With r²SCAN+rVV10, we obtain for a neutral oxygen vacancy in tetragonal Co1 K5 O2 Se1 [P4/mmm] (supercell size: 36 atoms) (remark: doubtful: the run may have ended in a false, metastable or unconverged electronic or spin state) a calculated maximum gap around the Fermi energy of 0.226 eV and a calculated ε(lowest unoccupied) − ε(highest occupied) of 0.000 eV.
Calculations on NiHfTe2 [Cmce] with r²SCAN+rVV10 yield a calculated density of 8.39 g/cc, an energy above the lowest-energy combination of other phases of 77 meV/atom, a cohesive energy of 4.88 eV atom⁻¹ and a N(E$_{F}$) of 0.17 per eV per atom.